First-principles data

crystal & space group & theory & states at the Fermi level per eV per atom of its element (Ca 3d) & states at the Fermi level per eV per atom of its element (Rh 4d) & states at the Fermi level per eV per atom of its element (Ga 4s) & states at the Fermi level per eV per atom of its element (Ga 4p) \\
\hline
CaRh2Ga5 & Immm & r2SCAN meta-GGA & 0.23 & 0.47 & 0.040 & 0.29 \\